Computed values

amorphous Si66N34 at 2.551 g/cm³ | r²SCAN+rVV10 (remark: a learned potential made the glass) | Cahill–Pohl κ_min at room temperature 1.3 W m-1 K-1 | Cahill–Pohl κ_min in the high-temperature limit 1.7 W m-1 K-1 | P-wave velocity V_P 8.71 km/s | transverse speed of sound 5.12 km/s
tetragonal Ca2Au2In [P4/mbm] | DFT-r2SCAN (remark: metallic, and in good metals electrons carry most of the heat) | ratio of bulk to shear moduli (K/G) 2.88 | speed of longitudinal sound waves 3.21 km/s | shear sound velocity 1.56 km/s | mean acoustic wave velocity 1.76 km/s | T_Debye 180 K | κ_min 0.42 W m-1 K-1
β-zirconium monosilicide, (001) surface | DFT-r2SCAN | work function Φ 3.5 eV
monoclinic silver fluorosulfate (AgSO3F) [P21] | DFT-r2SCAN (remark: without LO-TO splitting) | highest phonon wavenumber at q = 0 (without LO–TO splitting) 1309 cm-1
rhombohedral Ga3Al2P4As [R3m], (0001) in-plane biaxial strain of +1.5%, no out-of-plane cell relaxation | DFT-PBEsol | orientationally averaged effective hole mass (harmonic average) 0.223 m_e | total energy per atom referenced to zero strain 5.578 meV/atom | avg. in-plane stress (+ = tension) 2.905 GPa
rhombohedral La3YZr4O14 [R-3m] | DFT-r2SCAN | ∂E_g/∂p -6.4 meV/GPa | calculated dE_g/d ln V 1.10 eV | calculated volume deformation potential of the minimum direct band gap 1.10 eV | K 171 GPa
rhombohedral MnPtF6 [R-3] | r²SCAN+U | thermal pressure coefficient along the a axis at room temperature 1.3 MPa/K | thermal pressure slope ∂P_th/∂T along b at room temperature 1.3 MPa/K | c-axis thermal pressure coefficient at room temperature 1.4 MPa/K
YOsGeSi [P21/m] | DFT-r2SCAN | DOS at E_F with SOC 0.32 per eV per atom
trigonal Ca2MgO3 [P-3m1] | QSGW | calculated band-gap energy 7.8 eV
trigonal ordered SnS1.6Se0.4 [P-3m1], neutral Se_S (site 1 of 4), 45-atom supercell, referenced to the pure elements | r²SCAN+rVV10 | E_f 0.2 eV
La5Si3 on β-Ga2O3(100) | DFT-r2SCAN | interfacial energy -3.45 J/m2
tetragonal LaPt2Ga2 [I4/mmm] | DFT-r2SCAN | imaginary part of the dielectric constant due to interband transitions at 3 eV 13 | imaginary part of the dielectric constant due to interband transitions at 5 eV 7.1
monoclinic K3Y2ScS6 [C2/m], evaluated at temperature T = 300 K | r²SCAN+rVV10 | frequency at which the normalised accumulated lattice thermal conductivity reaches 50% 65 cm-1 | frequency at which the normalised accumulated lattice thermal conductivity reaches 90% 145 cm-1
Pb2SnMgSe4 [Pm] | MACE-MPA-0 (machine-learned potential) (remark: without LO-TO splitting) | highest phonon wavenumber at q = 0 (without LO–TO splitting) 267 cm-1
monoclinic Sc6Bi4SeS [C2] | DFT-r2SCAN | atomic volume 24 Å3/atom
monoclinic K3AcSc2Te6 [C2/m] | r²SCAN+rVV10 | formation enthalpy -1.5 eV per atom
cubic MgIrPdIn [F-43m] | DFT-r2SCAN | DOS at E_F with SOC 0.40 per eV per atom
orthorhombic Mg2LiCd3Cu2 [C222] | SevenNet-l3i5 (machine-learned potential) | bulk modulus 58 GPa
αII-vanadyl phosphate, CB electrons | HSE06 + SOC | peak τ-scaled power factor σS²/τ at room temperature 13 ×10¹⁰ W/(m K² s) | peak τ-scaled power factor σS²/τ at 600 K 22 ×10¹⁰ W/(m K² s) | peak τ-scaled power factor σS²/τ at 900 K 22 ×10¹⁰ W/(m K² s)
AgPdO2 [Pmmm] | DFT-r2SCAN | single-crystal elastic constant C11 236 GPa | single-crystal elastic constant C12 67.9 GPa | single-crystal elastic constant C13 110 GPa | single-crystal elastic constant C22 172 GPa | single-crystal elastic constant C23 129 GPa | single-crystal elastic constant C33 248 GPa
amorphous Ti69Bi31 oxide | r²SCAN+rVV10 (remark: a learned potential made the glass) | harmonic vibrational heat capacity per unit mass at 500 K 0.500 J/g·K | harmonic vibrational heat capacity per unit mass at 600 K 0.517 J/g·K
monoclinic Y(SeO3)F [P21/c] | DFT-r2SCAN | RMS atomic displacement (Y, a axis, 298 K) 0.070 Å | √⟨u_b²⟩ of Y at 298 K 0.077 Å | square root of the c-axis mean-square displacement (MSD) of Y at 298 K 0.074 Å | RMS atomic displacement (Se, a axis, 298 K) 0.070 Å | √⟨u_b²⟩ of Se at 298 K 0.076 Å | square root of the c-axis mean-square displacement (MSD) of Se at 298 K 0.083 Å
orthorhombic Sr2ZnZrS5 [Cmc21], evaluated at temperature T = 300 K | DFT-r2SCAN | a-axis lattice thermal conductivity 2.3 W m-1 K-1 | lattice thermal conductivity along the b axis 0.86 W m-1 K-1 | lattice part of the thermal conductivity along c 0.92 W m-1 K-1
monoclinic Ca2Au7Al3 [P2/m] | r²SCAN with the coupling to phonons | electronic heat capacity coefficient γ_el (r2SCAN functional) 19.24 mJ/(mol K²)